DFT-r2SCAN run on La12Fe6Ge (Im-3) finished: nearest-neighbour spacing d(Fe–Fe) = 2.22 Å, first-neighbor distance r(La–Fe) = 2.91 Å, first-neighbor distance r(La–Ge) = 3.62 Å
DFT-r2SCAN run on Ge4AsP3 (No. 107) finished: calculated density = 5.152 g/cm3, mean NN distance = 2.404 Å, lattice parameter a = 5.065 Å, cell length c = 11.52 Å, average distance d_avg from P to the 5 nearest atoms = 2.535 Å, average distance d_avg from As to the 5 nearest atoms = 2.565 Å
the relaxation of a second structure type (r²SCAN) run on cubic CdF2 finished: DFT bandgap difference (rutile-type minus original structure) = -0.22 eV, relative change in volume on going to the rutile phase = 17.0 %
r²SCAN+U+rVV10 run on CsScVBr6 (No. 149) finished: Curie–Weiss temperature = 2.6 K
r²SCAN with HSE06 band edges run on Sr2TiO(PO4)2 (No. 9), H_i, optimal growth conditions for forming the defect (remark: further charges may be stable) finished: defect formation energy with E_F halfway between the VBM and CBM = -0.50 eV
PET-OMat-S (machine-learned potential) run on Sr2PtP (No. 38) (remark: without LO-TO splitting) finished: highest phonon wavenumber at q = 0 (without LO–TO splitting) = 261 cm⁻¹
DFT-r2SCAN run on LaAl3AmO7 (No. 4) finished: formation energy = -3.4 eV/atom
DFT-r2SCAN run on HfCoRhAl (No. 216) finished: real dielectric function ε_1(633 nm) = 11, ε_2 at 633 nm = 15
DFT-HSE06 run on Bi2Ti2O7 (No. 19) finished: calculated energy gap = 3.7 eV [observed: Bi2Ti2O7 (Fd-3m): band gap = 3.0 eV]
r²SCAN+rVV10 run on NaErCl4 (No. 13) (remark: 4f levels left out) finished: energy above the convex hull = 3 meV atom⁻¹, calculated density = 3.51 g/cm3
r²SCAN+rVV10 run on K2ZrI4Cl2 (No. 12) finished: mean Bader charge on potassium atoms = 0.87 e, mean Bader charge on zirconium atoms = 2.20 e, mean Bader charge on iodine atoms = -0.63 e, mean Bader charge on chlorine atoms = -0.71 e
DFT-PBEsol run on NbCu4 (I4/m) finished: lowest optical-branch frequency at the BZ center (negative for an imaginary mode) = 133.3 cm⁻¹
derived from G0W0 from HSE06 run on Rb3SeS2 (No. 55) finished: E_g(G0W0) − E_g(HSE06) = 1.24 eV
r²SCAN+D4 run on Te2Se (No. 160), sheet, 2-layer finished: cleavage energy E_cl = 0.3 J/m^2
SOGGA11 run on W2GaC (No. 160) finished: average DOS within approximately ±0.2 eV of the Fermi level = 0.629 states/eV per atom, average Fermi velocity = 4.663 10⁵ m/s
DFT-PBEsol run on MgNi5 (No. 65) finished: polycrystalline longitudinal sound velocity = 6.016 km s⁻¹, isotropic aggregate V_S = 3.267 km s⁻¹, Debye temperature from elastic constants = 485.2 K
r²SCAN shifted to the HSE06 gap run on BaRh2Si9 (No. 15) finished: refractive index extrapolated to infinite wavelength = 5.06, electronic part of the relative permittivity (ε_el) = 25.6, refractive index at 589 nm = 5.54, birefringence Δn at long wavelengths = 0.767, Δn at 589 nm = 1.093, energy at which direct absorption first reaches 1 per micrometre = 0.70 eV
DFT-r2SCAN run on Zr2C (No. 164), (0001) facet finished: surface energy = 1.4 J/m^2
MACE-MPA-0 (machine-learned potential) run on CuPd6AuSn4 (P-3m1) (remark: without LO-TO splitting) finished: highest phonon wavenumber at q = 0 (without LO–TO splitting) = 157 cm⁻¹
DFT-r2SCAN run on Mg2NiGe (No. 194) finished: electric field gradient V_zz at Mg = 0.08 ×10²¹ V/m², EFG asymmetry parameter η at the Mg site = 0.00, size of the Mg NMR quadrupolar coupling C_Q = 0.400 MHz, highest-frequency Mg NQR line = 0.120 MHz, electric field gradient V_zz at Ni = 4.16 ×10²¹ V/m², EFG asymmetry parameter η at the Ni site = 0.00
DFT-r2SCAN run on Sr2ZnGaN (No. 11) finished: C44 = 28.3 GPa, C55 = 12.6 GPa, C66 = 30.2 GPa, C15 = 5.5 GPa, C25 = -6.4 GPa, C35 = 9.1 GPa
DFT-r2SCAN run on Nb2Co3Ga2 (No. 160) finished: Ga 4p orbital occupancy per atom = 2.5, band center ε_4p − E_F of occupied Ga states = -3.17 eV
DFT-r2SCAN run on CaIrZnGe2 (I-4m2) finished: real dielectric function ε_1(633 nm) = 1.7, ε_2 at 633 nm = 9.4
r²SCAN+rVV10 run on BaRuB (No. 129) finished: EFG asymmetry parameter η at the B site = 0.00